r2SCAN gives orthorhombic Ga9Pd2Sc3 [Immm] a perceptual lightness L* of 82, a CIELAB a* of 1, a color parameter b* of 4 and a C*ab of 4.
r²SCAN+rVV10 predicts that Cs6H5F [C2/m] has a 5p-projected electron count per Cs site in the occupied bands of 6.0, a mean energy of the filled cesium 5p states measured from the valence band edge of -8.35 eV, a 1s-projected electron count per H site in the occupied bands of 1.6, a mean energy of the filled hydrogen 1s states measured from the valence band edge of -0.59 eV, a 2p-projected electron count per F site in the occupied bands of 5.8 and a mean energy of the filled fluorine 2p states measured from the valence band edge of -3.42 eV.
r²SCAN+U gives monoclinic MoPO4F [C2/m] (calculated at 600 K) an a-axis lattice thermal conductivity of 2.1 W m⁻¹ K⁻¹, a lattice thermal conductivity κl in the b direction of 3.4 W m⁻¹ K⁻¹ and a κL,c of 2.0 W m⁻¹ K⁻¹.
r2SCAN gives cubic Sn7O8 [F-43m] a magnetization M of 0.00 μ_B/atom.
r2SCAN gives epsilon-Mn4N a frequency of the lowest Γ-point optical mode (negative values denote imaginary frequencies) of 188.6 cm-1.
r2SCAN gives tetragonal MnV2B2 [P4/mbm] a PDOS(EF) of vanadium 3d orbitals per eV per atom of V of 0.92, a PDOS(EF) of manganese 3d orbitals per eV per atom of Mn of 0.77 and a PDOS(EF) of boron 2p orbitals per eV per atom of B of 0.077.
r2SCAN predicts that trigonal PtMnSrO6 [P312] (calculated at 300 K) has a cubic-to-harmonic force ratio in percent at classical thermal displacements of 15, a percentage contribution of four-phonon processes to the scattering of heat-carrying phonons of 6 and a wave-like tunneling share of κL in percent of 3.
r2SCAN predicts that hexagonal In3Pt2Ti3 [P-62m] has a 400–700 nm absorption cross section per volume of a sphere in water in the small-particle limit of 15 μm²/μm³ and a 700–1350 nm absorption cross section per volume of a sphere in water in the small-particle limit of 4.0 μm²/μm³.
HSE06 predicts that trigonal Sn5Si2C [P3m1] has a frequency of the lowest Γ-point optical mode (negative values denote imaginary frequencies) of 34.99 cm-1.
r²SCAN+SOC predicts that trigonal Zn3Co4Mn2 [P-3m1] has a μ₀M_spin of 1.31 T.
r²SCAN+rVV10 predicts that Pa-3 RuS2(100) covered by Pa-3 SrN2O6(100) has a W_sep of 0.599 J m⁻², a closest atomic contact across the interface of 2.19 angstrom and an interfacial dipole shift of 0.555 eV.
r2SCAN predicts that tetragonal Ni2NbCd [P4/mmm] has a frequency of the lowest Γ-point optical mode (negative values denote imaginary frequencies) of 112.5 cm-1.
PBEsol predicts that L11 CuPt has a DOS within ~0.2 eV of EF of 0.421 states/eV per atom, a ⟨vF⟩ of 7.412 10⁵ m/s, a Hill shear modulus of 89.79 GPa, an isotropic Young's modulus in the Voigt–Reuss–Hill (VRH) scheme of 238.4 GPa, an elastic stiffness coefficient c11 of 407.8 GPa and an elastic stiffness coefficient c12 of 163.2 GPa.
r2SCAN predicts that tetragonal Sc4Ca [I4/mmm] has a Drude plasma frequency of 1.83 eV, an rms band velocity at the Fermi level of 2.82 ×10⁵ m/s, a ρ0 × λ of 43.6 ×10⁻¹⁶ Ω m², a smallest principal plasma frequency of 0.41 eV, a maximum plasma frequency of 2.22 eV and an electrical resistivity times electron mean free path (ρ·λ) for transport along the best axis of 29.6 ×10⁻¹⁶ Ω m².
r²SCAN+U gives BaMn(BO3)2 [R-3] a bulk modulus B0 of 116 GPa.
r2SCAN predicts that tetragonal Sn8IrSr2 [P4/mmm] has an optical reflectivity R at 450 nm of 64 %, an optical reflectivity R at 550 nm of 69 %, an optical reflectivity R at 633 nm of 71 % and an optical reflectivity R at 650 nm of 71 %.
r2SCAN gives Y6Rh2Ge [Immm] an optical reflectivity R at 450 nm of 49 %, an optical reflectivity R at 550 nm of 51 %, an optical reflectivity R at 633 nm of 50 % and an optical reflectivity R at 650 nm of 50 %.
r2SCAN predicts that monoclinic RbSbO2 [C2/c] has a bulk modulus B0 of 27 GPa.
r2SCAN gives CaCuSb2 [P4/nmm] a Fermi-level density of states g(EF) in the presence of SOC of 0.41 per eV per atom.
r²SCAN+U+rVV10 predicts that Rb3Mn2SnCl9 [P-3m1] has a 4p-projected electron count per Rb site in the occupied bands of 6.0, a mean energy of the filled rubidium 4p states measured from the valence band edge of -10.43 eV, a 3d-projected electron count per Mn site in the occupied bands of 5.2, a mean energy of the filled manganese 3d states measured from the valence band edge of -3.56 eV, a 5s-projected electron count per Sn site in the occupied bands of 1.9 and a mean energy of the filled tin 5s states measured from the valence band edge of -4.62 eV.
r2SCAN gives MgNiPdZn [I-4m2] a DOS at the Fermi level of 0.24 per eV per atom.
r2SCAN predicts that Nb2Co3Ir [P63/mmc] has a Co spin moment magnitude (with SOC) of 1.64 μB.
r²SCAN+rVV10 gives TlPd2Se3 [P-3m1] a D_calc of 8.00 g cm⁻³, an energy above the convex hull of competing phases of -48 meV per atom and a cohesive energy of the solid of 3.65 eV/atom.
r2SCAN predicts that trigonal In2CaC2 [P-3m1] has a magnetization M of 0.00 μ_B/atom.